Simulation summary

Within r²SCAN, Mo3Ti2Ta (No. 139) is found to have an enthalpy of formation of -0.1 eV per atom. Within r²SCAN, FeMnVSi (No. 216) is found to have an enthalpy of formation of -0.4 eV per atom.